Calculated properties

We ran BSE on r2SCAN on ZrGe2O6 (space group P-31m, no. 162) and found that its oxygen K-edge XANES linear dichroic signal is 1.30 Mb and its Bethe-Salpeter exciton binding energy E_b of the first O 1s absorption peak is 0.6 eV.